Computed values

Sr2CuO3 in Immm, -2% uniaxial strain along [001] / PBEsol / mean density of states in a window of roughly ±0.2 eV centred on EF 0.111 states/eV per atom / elastic strain energy 3.548 meV per atom / tension-positive uniaxial stress -4.109 GPa
Ag2CuSn in Pmmn, (100) surface, 6.9 Å film / r2SCAN (remark: doubtful) / mean density of states in a window of roughly ±0.2 eV centred on EF 0.308 states/eV per atom
tetragonal intermetallic Y3Zn2Al in P4/mmm, no. 123 / GAM / mean density of states in a window of roughly ±0.2 eV centred on EF 0.805 states/eV per atom
MnCr7 in I4/mmm / PBEsol (remark: doubtful) / mean density of states in a window of roughly ±0.2 eV centred on EF 0.750 states/eV per atom / isotropic shear modulus μ (Hill approximation) 135.4 GPa / isotropic Young's modulus in the Voigt–Reuss–Hill (VRH) scheme 343.1 GPa / elastic stiffness c11 416.7 GPa / elastic stiffness c12 197.5 GPa / elastic stiffness c13 120.3 GPa
HfNbSnS6 in R3 / vdW-DF2 / mean density of states in a window of roughly ±0.2 eV centred on EF 0.274 states/eV per atom
tetragonal intermetallic TaMoRu3Co3 in P-4m2, no. 115, +0.75% shear, axes [100] and [001] / r2SCAN / mean density of states in a window of roughly ±0.2 eV centred on EF 0.844 states/eV per atom / elastic strain energy 0.441 meV per atom / shear stress 1.435 GPa
tetragonal ordered Mo0.5W0.5Ir2Si in P4/mmm, no. 123 / TM / mean density of states in a window of roughly ±0.2 eV centred on EF 0.395 states/eV per atom
orthorhombic Zr3SiAs in Cmcm, no. 63 / PBEsol / mean density of states in a window of roughly ±0.2 eV centred on EF 0.726 states/eV per atom / isotropic shear modulus μ (Hill approximation) 42.74 GPa / isotropic Young's modulus in the Voigt–Reuss–Hill (VRH) scheme 114.9 GPa / Hill-averaged Poisson ratio 0.344 / vL (polycrystal) 5.402 km/s / polycrystalline transverse sound velocity 2.633 km/s
Mn6Ga5Al in Cmmm, (010) surface, 11.4 Å film / PBEsol / mean density of states in a window of roughly ±0.2 eV centred on EF 0.657 states/eV per atom / spin polarization near the Fermi level -2.96 % / largest atomic spin magnetic moment 2.947 μ_B
hexagonal intermetallic Hf3AuCu2Zn3 in P-62m, no. 189 / TM / mean density of states in a window of roughly ±0.2 eV centred on EF 0.629 states/eV per atom
rhombohedral cerium gallium oxide CeGaO3 in R-3c, no. 167 / PBEsol / mean density of states in a window of roughly ±0.2 eV centred on EF 1.873 states/eV per atom / spin polarization near the Fermi level 99.99 % / largest atomic spin magnetic moment 0.972 μ_B
CdCuOS in P4/nmm, -0.75% biaxial strain in the (100) plane / r2SCAN+SOC / mean density of states in a window of roughly ±0.2 eV centred on EF 0.245 states/eV per atom / elastic strain energy 0.466 meV per atom / average in-plane stress (tensile positive) -0.730 GPa